First-principles data

According to PET-OMat-S (machine-learned potential), CsBeBrCl2 [Cc] (+2.4% uniaxial strain along [100], other dimensions held) has a strain-induced change in total energy of 1.080 meV atom⁻¹ and a uniaxial stress (tension positive) of 0.398 GPa. At the optB88-vdW level, 2H-WSe2 [P63/mmc] (+3% shear strain between [11-20] and [0001]) shows a strain-induced change in total energy of 0.804 meV atom⁻¹ and a shear stress of 0.397 GPa. At the GAM level, SnCd2Pb2S5 [I4mm, No. 107] ((110) biaxial strain, ε = -0.5%) shows a strain-induced change in total energy of 0.517 meV atom⁻¹ and a direction-averaged in-plane stress σip (positive for tension) of -0.411 GPa. According to r²SCAN, zinc aluminate spinel (+1% [110] uniaxial strain, lateral dimensions fixed) has a strain-induced change in total energy of 1.030 meV atom⁻¹ and a uniaxial stress (tension positive) of 3.827 GPa. At the LDA level, Y2C3N6 [C2/m, No. 12] ((001) biaxial strain, ε = -3%) shows a strain-induced change in total energy of 13.45 meV atom⁻¹ and a direction-averaged in-plane stress σip (positive for tension) of -6.255 GPa. At the SevenNet-0+D3(BJ) (machine-learned potential) level, Bi8Te3 [R-3m, No. 166] (-3% strain applied along the [0001] axis) shows a strain-induced change in total energy of 1.726 meV atom⁻¹ and a uniaxial stress (tension positive) of -0.572 GPa. According to GGA-PBEsol, MoN2 [P63/mmc] (+1.2% uniaxial strain along [11-20]) has a strain-induced change in total energy of 1.804 meV atom⁻¹ and a uniaxial stress (tension positive) of 5.327 GPa. According to LDA, Ag2MgGeSe4 [I-4, No. 82] (-0.8% strain applied along the [100] axis) has a strain-induced change in total energy of 0.157 meV atom⁻¹ and a uniaxial stress (tension positive) of -0.258 GPa. According to GGA-PBEsol, alpha-boron (+0.75% strain applied along the [11-20] axis) has a strain-induced change in total energy of 0.531 meV atom⁻¹ and a uniaxial stress (tension positive) of 3.128 GPa. According to PET-OMAD-S (machine-learned potential), In2Au [Fm-3m, No. 225] (+0.8% strain applied along the [111] axis) has a strain-induced change in total energy of 0.199 meV atom⁻¹ and a uniaxial stress (tension positive) of 0.353 GPa. According to PET-OMat-S+D3(BJ) (machine-learned potential), Hf2CN4 [P-3m1, No. 164] ((0001) biaxial strain, ε = +2%) has a strain-induced change in total energy of 9.983 meV atom⁻¹ and a direction-averaged in-plane stress σip (positive for tension) of 6.294 GPa. According to r2SCAN+D3(BJ), AlGa2P2As [I-4m2, No. 119] ((001) biaxial strain, ε = -1.5%) has a strain-induced change in total energy of 4.285 meV atom⁻¹ and a direction-averaged in-plane stress σip (positive for tension) of -2.203 GPa. According to PET-OMAD-S (machine-learned potential), silver aluminum sulfide (AgAlS2) [P3m1, No. 156] ((10-10) biaxial strain, ε = +1%) has a strain-induced change in total energy of 1.766 meV atom⁻¹ and a direction-averaged in-plane stress σip (positive for tension) of 1.615 GPa. At the GGA-PBEsol level, Hg3BeS4 [I-42m, No. 121] ((001) biaxial strain, ε = -0.5%) shows a strain-induced change in total energy of 0.228 meV atom⁻¹ and a direction-averaged in-plane stress σip (positive for tension) of -0.336 GPa. According to PET-OMAD-S (machine-learned potential), fluorite-type In2Pt ((111) biaxial strain, ε = +1.2%) has a strain-induced change in total energy of 2.371 meV atom⁻¹ and a direction-averaged in-plane stress σip (positive for tension) of 1.460 GPa. At the PBEsol+D3(BJ) level, AsTe2 [C2/m] (+1.5% shear strain between [001] and [010]) shows a strain-induced change in total energy of 0.296 meV atom⁻¹ and a shear stress of 0.243 GPa. At the PET-OMat-S (machine-learned potential) level, ZnBeSe2 [Cm, No. 8] (+1.6% strain applied along the [010] axis) shows a strain-induced change in total energy of 1.449 meV atom⁻¹ and a uniaxial stress (tension positive) of 1.438 GPa. According to r²SCAN, cesium sodium scandium chloride double perovskite (+2% (001) biaxial strain, out-of-plane dimension fixed) has a strain-induced change in total energy of 3.756 meV atom⁻¹ and a direction-averaged in-plane stress σip (positive for tension) of 0.968 GPa. According to MACE-MPA-0 (machine-learned potential), TiBaAs2O8 [P-3, No. 147] ((0001) biaxial strain, ε = +1.5%) has a strain-induced change in total energy of 1.210 meV atom⁻¹ and a direction-averaged in-plane stress σip (positive for tension) of 0.835 GPa. According to HSE, VSc2AsO8 [Amm2, No. 38] (+2.25% (001) biaxial strain, out-of-plane dimension fixed) (remark: doubtful: two programs disagree under PBEsol) has a strain-induced change in total energy of 8.997 meV atom⁻¹. At the PET-OMat-S (machine-learned potential) level, CdLiPTe4 [I-4, No. 82] (-1.6% strain applied along the [110] axis) shows a strain-induced change in total energy of 0.315 meV atom⁻¹ and a uniaxial stress (tension positive) of -0.182 GPa. According to SevenNet-0 (machine-learned potential), PtCo2FeN [P4/mmm, No. 123] ((001) biaxial strain, ε = -1%) has a strain-induced change in total energy of 2.487 meV atom⁻¹ and a direction-averaged in-plane stress σip (positive for tension) of -3.814 GPa. At the PET-OMAD-S (machine-learned potential) level, Ruddlesden-Popper ZrBa2O4 (strained +6.75% in shear between [110] and [001]) shows a strain-induced change in total energy of 10.66 meV atom⁻¹ and a shear stress of 3.059 GPa. According to r²SCAN, PtP [R-3m, No. 166] ((0001) biaxial strain, ε = -4.5%) (remark: doubtful) has a strain-induced change in total energy of 8.272 meV atom⁻¹. At the PET-OMat-S (machine-learned potential) level, ZnBeCu4Ge2Se6Te2 [Pm, No. 6] (+1.6% (001) biaxial strain, out-of-plane dimension fixed) shows a strain-induced change in total energy of 4.887 meV atom⁻¹ and a direction-averaged in-plane stress σip (positive for tension) of 2.054 GPa. At the r2SCAN+rVV10 level, Cd3STe2 [Imm2, No. 44] ((001) biaxial strain, ε = -2%) shows a strain-induced change in total energy of 3.555 meV atom⁻¹ and a direction-averaged in-plane stress σip (positive for tension) of -0.854 GPa. According to MACE-MPA-0+D3(BJ) (machine-learned potential), TiZrS4 [P2/m, No. 10] ((100) biaxial strain, ε = -1.5%) has a strain-induced change in total energy of 5.177 meV atom⁻¹ and a direction-averaged in-plane stress σip (positive for tension) of -2.729 GPa. At the PET-MAD-S 1.6 (machine-learned potential) level, Sc6Lu2SbAs7 [Imm2, No. 44] (-1% strain applied along the [010] axis) shows a strain-induced change in total energy of 1.341 meV atom⁻¹ and a uniaxial stress (tension positive) of -1.965 GPa. At the PET-MAD-S 1.6 (machine-learned potential) level, Ir2AgCu3Al2 [R3m] (+2% biaxial strain in the (0001) plane, other dimensions held) shows a strain-induced change in total energy of 13.18 meV atom⁻¹ and a direction-averaged in-plane stress σip (positive for tension) of 7.578 GPa. At the PET-OMAD-S (machine-learned potential) level, AgCuHgGeTe4 [I-4] (-0.8% uniaxial strain along [110]) shows a strain-induced change in total energy of 0.250 meV atom⁻¹ and a uniaxial stress (tension positive) of -0.333 GPa. According to vdW-DF, defect zinc-blende Si3P4 ((110) biaxial strain, ε = +1.5%) has a strain-induced change in total energy of 4.234 meV atom⁻¹ and a direction-averaged in-plane stress σip (positive for tension) of 2.247 GPa. According to LDA, α-tellurium dioxide [P41212, No. 92] (-2% strain applied along the [001] axis) has a strain-induced change in total energy of 3.031 meV atom⁻¹ and a uniaxial stress (tension positive) of -3.338 GPa.